Computed values

formula, space group, method, spontaneous polarisation [μC/cm²]
LaYbS3, Pnma, r2SCAN meta-GGA, 0.0